DFT results

| formula | space group | method | result |
|---|---|---|---|
| Hf2Fe5B4 (hafnium iron boride) | Fmmm | DFT (r2SCAN) | field gradient Vzz (Hf) 6.59 ×10²¹ V/m²; field gradient's asymmetry (Hf) 0.21; quadrupole coupling size (Hf) 537 MHz; highest NQR line (Hf) 115 MHz; field gradient Vzz (B) 1.27 ×10²¹ V/m²; field gradient's asymmetry (B) 0.73 |
| Fe4Ni3Pt intermetallic | I4/mmm | MACE-MPA-0 (machine-learned potential) | volume 12.1 Å³ per atom |